First-principles data

r2SCAN run on Sr2Ag4GaSn3 (space group P-4m2, #115) finished: electrons per atom (filled shells, Ag 4d) = 9.8, band centre from the Fermi level (filled shells, Ag 4d) = -5.11 eV, electrons per atom (filled shells, Ga 4s) = 1.5, band centre from the Fermi level (filled shells, Ga 4s) = -5.80 eV, electrons per atom (filled shells, Ga 4p) = 2.4, band centre from the Fermi level (filled shells, Ga 4p) = -2.55 eV
r2SCAN run on TiNi5Ge (space group P4/mmm, #123) finished: width of hyperbolic range = 0.00 eV, mean interband ε2 from 800 to 2500 nm = 36
strained cells' stresses (r2SCAN) run on chalcopyrite magnesium germanium diarsenide finished: longitudinal modulus, as AMSET was given it = 99 GPa
r2SCAN+U run on Cu2CoScO5 (space group Pna21) finished: largest atomic moment = 1.79 μB, magnetisation = 0.00 T
r2SCAN+rVV10 with HSE06 band edges run on Pbcn MgNb2O6(100) on Pbcn CaNb2O6(100) finished: valence offset (film less substrate) = 0.000414 eV, conduction offset (film less substrate) = -0.102 eV
PBEsol run on InAl2N3 (space group P3m1, #156), (10-10) plane strained biaxially by +2.25% finished: lowest optical phonon at the zone centre (negative if imaginary) = 60.26 cm⁻¹
HSE06 run on Mg3GaN (space group Pm-3m, #221) finished: lowest optical phonon at the zone centre (negative if imaginary) = 165.9 cm⁻¹
rev-vdW-DF2 run on Ac4O3I4 (space group Pmm2, #25) finished: density = 7.39 g/cm³, energy above competing phases = 25 meV/atom